DFT results

| Compound | Space group | System | Method | Optical gap (first bright exciton, based on the HSE06 fundamental gap) [eV] |
|---|---|---|---|---|
| Ba2MgCl6 | P21/c, No. 14 | gap: HSE06 | the Bethe-Salpeter equation (on r2SCAN's bands, from HSE06's gap) | 5.89 |